GAM run on Ga3In3P4Sb2 (space group P3m1) finished: softest optical mode frequency at q = 0 (negative if unstable) = 29.83 cm-1
DFT-r2SCAN run on RuTa8 (space group I4/mmm) finished: mean atomic volume = 17.4 Å^3/atom
DFT-r2SCAN run on IrNiTa2 (space group I4/mmm) finished: 5d orbital population per Ta atom (occupied states) = 4.0, centre of gravity of the occupied Ta 5d states with respect to the Fermi energy = -2.83 eV, 3d orbital population per Ni atom (occupied states) = 8.8, centre of gravity of the occupied Ni 3d states with respect to the Fermi energy = -2.22 eV, 5d orbital population per Ir atom (occupied states) = 7.9, centre of gravity of the occupied Ir 5d states with respect to the Fermi energy = -3.74 eV
DFT-r2SCAN run on In2ZnCa (space group Cmcm) finished: bulk modulus B0 = 49 GPa